1. Ti3SiC2 MAX phase: r2SCAN with the coupling to phonons r2SCAN Sommerfeld coefficient 7.24 mJ/(mol K²) [lab value: Sommerfeld coefficient = 6.42 mJ/(mol K²) (MAX phase, low-temperature heat capacity)]
2. TeO3 in R-3c: PBEsol frequency of the lowest Γ-point optical mode (negative values denote imaginary frequencies) 197.5 cm-1, orientation-averaged linear thermal expansion coefficient αL(300 K) 8.821 ×10⁻⁶ K⁻¹, linear thermal expansivity normal to the c-axis at 300 K 10.40 ×10⁻⁶ K⁻¹, CTE ∥ c at 300 K 5.658 ×10⁻⁶ K⁻¹, Grüneisen constant γ at 300 K 0.930, constant-pressure heat capacity (Cp) at 300 K 73.60 J/(mol K)
3. triclinic NiV2Se4 in P-1: PBEsol+DMFT coefficient of the T-linear term in the electronic heat capacity 30.527 mJ/(mol K²)
4. Sr4NiSn8 in Pmm2: r2SCAN hull distance 132 meV atom⁻¹, E_coh 3.36 eV atom⁻¹, Fermi-level density of states 0.54 per eV per atom, bare electronic specific heat coefficient γ 16.5 mJ/(mol K²), ρ 5.87 g/cm^3, ΔEf with SOC -0.447 eV atom⁻¹